First-principles data

compound & space group & case & method & result & expt. \\
\hline
rhombohedral TiSe2 & R-3m & - & r2SCAN+rVV10 & energy above the hull (EAH) 30 meV atom⁻¹; cohesive energy of the solid 4.71 eV/atom; electronic DOS g(EF) 0.18 per eV per atom; unrenormalised electronic heat capacity coefficient 1.32 mJ/(mol K²); mass density 4.70 g/cc & TiSe2 (P-3m1): cohesive energy = 4.49 eV per atom (heats of formation); TiSe2 (hexagonal, P-3m1): density = 5.26 g/cm³ \\
CaMgS2 & R-3m & - & DFT-PBEsol & lowest zone-centre optic mode frequency (negative when imaginary) 175.1 cm-1; direction-averaged CLTE at 300 K 14.24 ×10⁻⁶ K⁻¹; CTE perpendicular to c at 300 K 14.41 ×10⁻⁶ K⁻¹; αc at 300 K 13.90 ×10⁻⁶ K⁻¹; average Grüneisen parameter at 300 K 1.553; heat capacity at 300 K under constant pressure 92.92 J/(mol K) & - \\
hexagonal Hf2CrN4 & P63/mmc & - & r2SCAN, harmonic, at constant volume & harmonic phonon specific heat Cph at 298 K using the r2SCAN functional 132.3 J/(mol K) & - \\
trigonal NiCoMo(11-20) & P3m1 & d_slab = 3.9 Å & PBEsol+DMFT & electronic heat capacity coefficient 19.980 mJ/(mol K²) & - \\
orthorhombic Zn5Pd6Sb & Cmmm & - & DFT-r2SCAN & energy above the hull (EAH) 64 meV atom⁻¹; cohesive energy of the solid 3.38 eV/atom; electronic DOS g(EF) 0.36 per eV per atom; unrenormalised electronic heat capacity coefficient 10.1 mJ/(mol K²); mass density 10.21 g/cc; formation energy with SOC -0.500 eV/atom & - \\
TiMnSn & P63/mmc & - & DFT-r2SCAN & energy above the hull (EAH) 0.0 meV atom⁻¹; cohesive energy of the solid 4.01 eV/atom; electronic DOS g(EF) 0.59 per eV per atom; unrenormalised electronic heat capacity coefficient 4.20 mJ/(mol K²); mass density 6.96 g/cc; formation energy with SOC -0.289 eV/atom & - \\
hexagonal Ta4CaS8 & P63/mmc & - & DFT-r2SCAN & energy above the hull (EAH) 0.0 meV atom⁻¹; cohesive energy of the solid 5.90 eV/atom; electronic DOS g(EF) 0.28 per eV per atom; unrenormalised electronic heat capacity coefficient 8.6 mJ/(mol K²); mass density 6.14 g/cc; formation energy with SOC -1.467 eV/atom & - \\
monoclinic TaInO4 & C2/m & - & DFT-r2SCAN & vibrational entropy S_vib at T = 50 K 9.0 J/(mol K); vibrational entropy S_vib at T = 100 K 32.4 J/(mol K); vibrational entropy S_vib at T = 200 K 82.8 J/(mol K); vibrational entropy S_vib at T = 298 K 124.2 J/(mol K); vibrational entropy S_vib at T = 600 K 213.6 J/(mol K); vibrational entropy S_vib at T = 1000 K 286.2 J/(mol K) & - \\
orthorhombic SiS2 & Ibam & - & r2SCAN+rVV10 & CV at 50 K 15.9 J/(mol K); CV at 100 K 30.6 J/(mol K); CV at 200 K 50.1 J/(mol K); CV at 298 K 60.3 J/(mol K); CV at 600 K 70.5 J/(mol K); CV at 1000 K 73.2 J/(mol K) & heat capacity = 77.5 J/(mol K) (298 K) \\
rhombohedral CoYSr3O6 & R-3c & - & r2SCAN+U & vibrational entropy S_vib at T = 50 K 12 J/(mol K); vibrational entropy S_vib at T = 100 K 55 J/(mol K); vibrational entropy S_vib at T = 200 K 153 J/(mol K); vibrational entropy S_vib at T = 298 K 235 J/(mol K); vibrational entropy S_vib at T = 600 K 407 J/(mol K); vibrational entropy S_vib at T = 1000 K 543 J/(mol K) & - \\
Fe2Co13 & P-1 & - & DFT-r2SCAN & energy above the hull (EAH) 54 meV atom⁻¹; cohesive energy of the solid 4.72 eV/atom; electronic DOS g(EF) 0.66 per eV per atom; unrenormalised electronic heat capacity coefficient 23.6 mJ/(mol K²); mass density 8.87 g/cc & - \\
Y4Te2SeS & P2/m & - & r2SCAN+rVV10 & energy above the hull (EAH) 40 meV atom⁻¹; cohesive energy of the solid 5.40 eV/atom; electronic DOS g(EF) 0.31 per eV per atom; unrenormalised electronic heat capacity coefficient 5.84 mJ/(mol K²); mass density 5.86 g/cc; formation energy with SOC -1.871 eV/atom & - \\
Ca8Pd5Pt & I-4 & - & DFT-r2SCAN & energy above the hull (EAH) 59 meV atom⁻¹; cohesive energy of the solid 3.69 eV/atom; electronic DOS g(EF) 0.31 per eV per atom; unrenormalised electronic heat capacity coefficient 10.4 mJ/(mol K²); mass density 5.09 g/cc; formation energy with SOC -0.613 eV/atom & - \\
VMnFeCo & F-43m & - & DFT-r2SCAN & energy above the hull (EAH) 19 meV atom⁻¹; cohesive energy of the solid 4.53 eV/atom; electronic DOS g(EF) 0.30 per eV per atom; unrenormalised electronic heat capacity coefficient 2.88 mJ/(mol K²); mass density 7.43 g/cc & - \\
minium (Pb3O4) & - & - & DFT-r2SCAN & vibrational entropy S_vib at T = 50 K 37.1 J/(mol K); vibrational entropy S_vib at T = 100 K 84.0 J/(mol K); vibrational entropy S_vib at T = 200 K 158.2 J/(mol K); vibrational entropy S_vib at T = 298 K 214.2 J/(mol K); vibrational entropy S_vib at T = 600 K 325.5 J/(mol K); vibrational entropy S_vib at T = 1000 K 412.3 J/(mol K) & standard entropy = 211.3 J/(mol K) (minium, 298 K) \\
rhombohedral GaCdAsS & R3m & - & DFT-r2SCAN & lowest zone-centre optic mode frequency (negative when imaginary) 55.43 cm-1; direction-averaged CLTE at 300 K 6.123 ×10⁻⁶ K⁻¹; CTE perpendicular to c at 300 K 6.308 ×10⁻⁶ K⁻¹; αc at 300 K 5.753 ×10⁻⁶ K⁻¹; average Grüneisen parameter at 300 K 0.756; heat capacity at 300 K under constant pressure 93.00 J/(mol K) & - \\
orthorhombic WV & Imma & - & DFT-r2SCAN & energy above the hull (EAH) 0.0 meV atom⁻¹; cohesive energy of the solid 6.40 eV/atom; electronic DOS g(EF) 0.83 per eV per atom; unrenormalised electronic heat capacity coefficient 3.94 mJ/(mol K²); mass density 13.44 g/cc; formation energy with SOC -0.072 eV/atom & - \\
cubic Rh4ScMg & F-43m & same cell size and shape as MgLaRh4 & PBEsol+DMFT & electronic heat capacity coefficient 12.222 mJ/(mol K²) & - \\
tetragonal SnIn2S & I-42d & - & r2SCAN+rVV10, harmonic, at constant volume & harmonic phonon specific heat Cph at 298 K using the r2SCAN functional 95.2 J/(mol K) & - \\
tetragonal BiCa2F2 & I4/mmm & - & DFT-r2SCAN & energy above the hull (EAH) 0.0 meV atom⁻¹; cohesive energy of the solid 4.58 eV/atom; electronic DOS g(EF) 0.12 per eV per atom; unrenormalised electronic heat capacity coefficient 1.40 mJ/(mol K²); mass density 5.36 g/cc; formation energy with SOC -2.939 eV/atom & - \\
BaSr2Te3 & P-3m1 & - & r2SCAN+rVV10 & CV at 50 K 86.4 J/(mol K); CV at 100 K 128.4 J/(mol K); CV at 200 K 144.0 J/(mol K); CV at 298 K 147.0 J/(mol K); CV at 600 K 148.8 J/(mol K); CV at 1000 K 149.4 J/(mol K) & - \\
SrNiRh2Ga4 & R-3m & - & DFT-r2SCAN & energy above the hull (EAH) 72 meV atom⁻¹; cohesive energy of the solid 4.17 eV/atom; electronic DOS g(EF) 0.44 per eV per atom; unrenormalised electronic heat capacity coefficient 8.24 mJ/(mol K²); mass density 7.51 g/cc & - \\
tetragonal ZnRh2Ni & I-4m2 & - & DFT-r2SCAN & energy above the hull (EAH) 66 meV atom⁻¹; cohesive energy of the solid 4.40 eV/atom; electronic DOS g(EF) 0.87 per eV per atom; unrenormalised electronic heat capacity coefficient 8.20 mJ/(mol K²); mass density 10.71 g/cc & - \\
orthorhombic Ga3Nb3Ti3ZrHf2 & Cmm2 & - & PBEsol+DMFT & electronic heat capacity coefficient 36.28 mJ/(mol K²) & - \\